Q: What does r2SCAN+rVV10 give for TiMo3Se2Te6 (P3m1, #156) (+1% uniaxial strain along [1-100])?
A: The minimum optical phonon frequency ω_min at the Γ point (imaginary modes negative) is 14.22 cm⁻¹.

Task: estimate the DFT-PBEsol result for NbPtAl2 (P4/mmm, #123) (+1.5% uniaxial strain along [001], other dimensions held).
Answer: minimum optical phonon frequency ω_min at the Γ point (imaginary modes negative) 83.85 cm⁻¹

Q: What does MACE-MPA-0 (machine-learned potential) give for NbRu2 (Fd-3m)?
A: The minimum optical phonon frequency ω_min at the Γ point (imaginary modes negative) is -74.68 cm⁻¹.

Q: What does DFT-PBEsol give for SrPdSb (P-6m2, #187) (+1% uniaxial strain along [1-100])?
A: The minimum optical phonon frequency ω_min at the Γ point (imaginary modes negative) is 89.75 cm⁻¹.

Q: What does DFT-PBEsol give for wurtzite MgSe (P6_3mc, #186)?
A: The minimum optical phonon frequency ω_min at the Γ point (imaginary modes negative) is 53.87 cm⁻¹, the average lattice thermal conductivity at 300 K is 16.05 W m⁻¹ K⁻¹, the in-plane (⊥ c) lattice thermal conductivity at 300 K is 15.08 W m⁻¹ K⁻¹, the lattice thermal conductivity in the c direction at 300 K is 17.98 W m⁻¹ K⁻¹ and the average κ_L at 300 K (isotopically pure) is 17.11 W m⁻¹ K⁻¹.

Q: What does rVV10 give for InGaSe2 (P3m1) (at 2 GPa)?
A: The minimum optical phonon frequency ω_min at the Γ point (imaginary modes negative) is 25.86 cm⁻¹.

Task: estimate the PET-OMat-S (machine-learned potential) result for Mo3Co3Al2 (R32, #155) (at 12 GPa).
Answer: minimum optical phonon frequency ω_min at the Γ point (imaginary modes negative) 57.65 cm⁻¹

Q: What does hybrid DFT (HSE06) give for Na2CuAs (Cmcm, #63) (+2% uniaxial strain along [001], other dimensions held)?
A: The minimum optical phonon frequency ω_min at the Γ point (imaginary modes negative) is 88.40 cm⁻¹.

Q: What does DFT-PBEsol give for Co8N (Fm-3m, #225) (on the lattice of Mn8N)?
A: The minimum optical phonon frequency ω_min at the Γ point (imaginary modes negative) is 114.4 cm⁻¹.

Q: What does BLYP give for Zn2SSe (I-42d) (+1% biaxial strain in the (110) plane) (remark: doubtful: the differences between the cells may be largely numerical noise or rounding)?
A: The minimum optical phonon frequency ω_min at the Γ point (imaginary modes negative) is 77.16 cm⁻¹.

Q: What does DFT (r2SCAN) give for Ni3In (P6_3/mmc, #194) (+4.5% biaxial strain in the (11-20) plane)?
A: The minimum optical phonon frequency ω_min at the Γ point (imaginary modes negative) is 77.65 cm⁻¹.

Q: What does DFT-PBEsol give for CaAu2GeS4 (I222, #23) (on the lattice of CaAg2GeS4)?
A: The minimum optical phonon frequency ω_min at the Γ point (imaginary modes negative) is -28.00 cm⁻¹.

Q: What does DFT-PBEsol give for PdAuCu2In8 (I4/mmm, #139)?
A: The minimum optical phonon frequency ω_min at the Γ point (imaginary modes negative) is 66.13 cm⁻¹.

Q: What does DFT (r2SCAN) give for KLi2P (Fm-3m)?
A: The minimum optical phonon frequency ω_min at the Γ point (imaginary modes negative) is 165.4 cm⁻¹.

Q: What does DFT-PBEsol give for Ti3TaN2 (Imm2, #44)?
A: The minimum optical phonon frequency ω_min at the Γ point (imaginary modes negative) is 163.6 cm⁻¹.

Q: What does DFT (r2SCAN) give for Cs3AuCl2 (I4/mmm, #139)?
A: The minimum optical phonon frequency ω_min at the Γ point (imaginary modes negative) is 17.59 cm⁻¹.

Q: What does DFT-PBEsol give for KIF2 (P6_3/mmc, #194) (-1.5% biaxial strain in the (10-10) plane)?
A: The minimum optical phonon frequency ω_min at the Γ point (imaginary modes negative) is -35.38 cm⁻¹.

Task: estimate the DFT (r2SCAN) result for Mn2CoZn (P4mm) (+0.75% biaxial strain in the (100) plane).
Answer: minimum optical phonon frequency ω_min at the Γ point (imaginary modes negative) 161.7 cm⁻¹

Q: What does PET-OMat-S (machine-learned potential) give for Pd2CuGa (P4/mmm, #123) (-0.8% biaxial strain in the (001) plane)?
A: The minimum optical phonon frequency ω_min at the Γ point (imaginary modes negative) is 110.2 cm⁻¹.

Task: estimate the PET-MAD-S 1.6 (machine-learned potential) result for V4C2AsSe (P-6m2, #187).
Answer: minimum optical phonon frequency ω_min at the Γ point (imaginary modes negative) 121.7 cm⁻¹

Task: estimate the MACE-MPA-0 (machine-learned potential) result for TiPt4Al (Cmmm).
Answer: minimum optical phonon frequency ω_min at the Γ point (imaginary modes negative) 57.02 cm⁻¹

Q: What does MACE-MPA-0 (machine-learned potential) give for TiAg (Pmma)?
A: The minimum optical phonon frequency ω_min at the Γ point (imaginary modes negative) is 54.07 cm⁻¹.

Task: estimate the PET-OMat-S (machine-learned potential) result for Ta3Ti3N4 (P4mm, #99).
Answer: minimum optical phonon frequency ω_min at the Γ point (imaginary modes negative) 61.92 cm⁻¹

Q: What does BEEF-vdW give for TiIr3 (Pm-3m, #221) (on the lattice of TiNi3)?
A: The minimum optical phonon frequency ω_min at the Γ point (imaginary modes negative) is 193.1 cm⁻¹.

Q: What does DFT-PBEsol give for SrPtTeO6 (P312, #149) (-1.5% biaxial strain in the (0001) plane)?
A: The minimum optical phonon frequency ω_min at the Γ point (imaginary modes negative) is 123.4 cm⁻¹, the orientationally averaged electronic relative permittivity ε_r,∞ is 4.378, the directionally averaged long-wavelength refractive index is 2.092 and the birefringence Δn (n_e − n_o) is -0.405.

Task: estimate the SevenNet-l3i5 (machine-learned potential) result for YScRhNi (F-43m, #216).
Answer: minimum optical phonon frequency ω_min at the Γ point (imaginary modes negative) 77.91 cm⁻¹

Task: estimate the DFT-PBEsol result for EuPt (P6_3/mmc, #194).
Answer: minimum optical phonon frequency ω_min at the Γ point (imaginary modes negative) 86.37 cm⁻¹

Q: What does DFT-PBEsol give for Mo4CoSi (I422, #97)?
A: The minimum optical phonon frequency ω_min at the Γ point (imaginary modes negative) is 123.0 cm⁻¹, the ρ_ph(300 K) in the ab plane is 77.91 uOhm cm, the 300 K lattice-scattering resistivity along c is 92.78 uOhm cm, the electron-phonon interaction constant lambda is 0.616 and the electron mean free path at 300 K is 1.951 nm.

Task: estimate the DFT-PBEsol result for beta-HgS (F-43m, #216) (+1% biaxial strain in the (001) plane).
Answer: minimum optical phonon frequency ω_min at the Γ point (imaginary modes negative) 163.8 cm⁻¹

Q: What does DFT-PBEsol give for Rb2ZnO2 (Ibam, #72) (on the lattice of K2ZnO2)?
A: The minimum optical phonon frequency ω_min at the Γ point (imaginary modes negative) is 50.74 cm⁻¹, the orientationally averaged electronic relative permittivity ε_r,∞ is 3.625 and the directionally averaged long-wavelength refractive index is 1.904.

Q: What does hybrid DFT (HSE06) give for La3AlO (Pm-3m, #221) (+2.25% shear strain between [110] and [001])?
A: The minimum optical phonon frequency ω_min at the Γ point (imaginary modes negative) is 96.23 cm⁻¹.

Q: What does HSE06+D3(BJ) give for β-SeO2 (-1.6% biaxial strain in the (001) plane)?
A: The minimum optical phonon frequency ω_min at the Γ point (imaginary modes negative) is 49.13 cm⁻¹.